Computed values

1. Zn₂Al in Immm, orthorhombic: PET-MAD-S 1.6 (machine-learned potential) unit cell volume (6 atoms) 89.94 Å³
2. VPd₃ in Pm3̄m, cubic: r2SCAN unit cell volume 58.41 Å³, number of atoms in the cell 4
3. B3AsS6 in Pa-3: r2SCAN unit cell volume 2022 Å³, number of formula units Z 8
4. calcium magnesium nitride in P3̄m1, trigonal: r2SCAN unit cell volume (5 atoms) 65.35 Å³, volume per atom 13.07 Å³
5. Mg2Ir3Zn3 in Amm2: PET-MAD-S 1.6 (machine-learned potential) unit cell volume (Z = 2) 237.2 Å³, volume per atom 14.83 Å³
6. Zr₂SiAsTe₂ in P4̄m2, tetragonal: LDA unit cell volume 130.5 Å³, number of formula units Z 1
7. iridium monosilicide in P2₁3, cubic: PBE unit cell volume 108.5 Å³, number of formula units Z 4
8. CaN₂Cl₂ in C2/m, monoclinic: r2SCAN+rVV10 unit cell volume (10 atoms) 254.0 Å³
9. Bi3AsSe3 in P21/m: MACE-MPA-0+D3(BJ) (machine-learned potential) unit cell volume (Z = 2) 407.1 Å³, volume per atom 29.08 Å³
10. Ag2CdSiS4 in Pna21: r2SCAN unit cell volume (Z = 4) 714.2 Å³
11. Cr₅Te₆Se₂ in C2/m, monoclinic: r2SCAN unit cell volume (Z = 2) 637.3 Å³
12. Mg₂Hg₄Se₅S in Cm, monoclinic: PBEsol unit cell volume 654.0 Å³, number of formula units Z 2, volume per atom 27.25 Å³
13. Pt2Al2Si in P-3m1: r2SCAN unit cell volume 78.55 Å³, number of atoms in the cell 5
14. NbTa₃C₂ in C2/m, monoclinic: r2SCAN unit cell volume 333.8 Å³, number of atoms in the cell 24
15. chalcopyrite magnesium silicon arsenide: LDA unit cell volume 366.7 Å³, number of formula units Z 4, volume per atom 22.92 Å³
16. Cr₃Ge in P6₃/mmc, hexagonal: HSE06 unit cell volume (8 atoms) 95.98 Å³
17. neptunium disilicide in C2/c, monoclinic: r2SCAN (remark: doubtful: the cell isn't fully relaxed) unit cell volume (12 atoms) 222.9 Å³, volume per atom 18.58 Å³
18. Co₃RhN in Pm3̄m, cubic: PBE unit cell volume 54.25 Å³, number of formula units Z 1
19. MgHfBi in P4/nmm: r2SCAN unit cell volume (Z = 2) 143.5 Å³
20. wolframite-type indium tantalate: r2SCAN unit cell volume (Z = 2) 145.1 Å³
21. CsAsH in C2/m, monoclinic: PBEsol unit cell volume 329.2 Å³, number of formula units Z 4, volume per atom 27.44 Å³
22. Li4NCl in R-3m: PET-OMAD-S (machine-learned potential) unit cell volume (hexagonal axes, Z = 3) 222.2 Å³
23. PbInAlSe3 in P3m1: optB86b-vdW unit cell volume (6 atoms) 152.4 Å³
24. Co₄Ir₂Ni₃ in C2/m, monoclinic: PBEsol unit cell volume (18 atoms) 202.4 Å³